DFT results

crystal; symmetry; functional; result
ScRe2B4; Immm; r²SCAN; "unit cell volume 137.9 Å³; number of atoms in the cell 14"
Tl2Cu2SnS4; Ibam; BLYP; volume of the unit cell (36 atoms) 940.7 Å³